r2SCAN predicts that TiCrN2 [C2/m] has a cell volume of 73.40 Å³ and a number of formula units Z of 2. r2SCAN+U gives CoThI5Br [C2/m] a cell volume of 1485 Å³, a number of formula units Z of 4 and a volume per atom of 46.42 Å³. r2SCAN gives FePd6Pt5 [Immm] a cell volume of 357.4 Å³, a number of atoms in the cell of 24 and a volume per atom of 14.89 Å³. r2SCAN predicts that K2Pd3PaS6 [Fmmm] has a cell volume (96 atoms) of 2322 Å³ and a volume per atom of 24.19 Å³. r2SCAN gives Ca5Zn3 [I4/mcm] a cell volume (Z = 4) of 940.2 Å³ and a volume per atom of 29.38 Å³. PBEsol predicts that FrRbAg2Te2 [C2/m] has a cell volume of 422.3 Å³ and a number of formula units Z of 2. r2SCAN gives K2ZrTe3O12 [R-3m] a cell volume (hexagonal axes, 54 atoms) of 817.6 Å³. OFR2 predicts that Zr2SnN [R3m] has a cell volume (hexagonal axes) of 204.2 Å³ and a number of formula units Z of 3. r2SCAN+D3(BJ) gives CO2 [Pbcn] a cell volume (Z = 4) of 165.9 Å³. PBEsol gives CrMn3Ga2 [P4mm] a cell volume (6 atoms) of 69.00 Å³. PET-OMat-S (machine-learned potential) gives gamma''-NbNi3 a cell volume of 99.14 Å³, a number of atoms in the cell of 8 and a volume per atom of 12.39 Å³. GFN1-xTB (tight binding) gives wurtzite GaP [P6_3mc] a cell volume of 90.19 Å³, a number of formula units Z of 2 and a volume per atom of 22.55 Å³.